Compound	Space group	Theory	Plasma frequency [eV]	Fermi-surface rms average of vF [×10⁵ m/s]	ρ0λ product [×10⁻¹⁶ Ω m²]	Lowest free-carrier plasma energy [eV]	Maximum plasma frequency [eV]	ρ0λ along the best axis [×10⁻¹⁶ Ω m²]
Au₇In₂Bi	Cmmm, No. 65	r2SCAN	5.11	8.14	16.4	4.77	5.34	15.3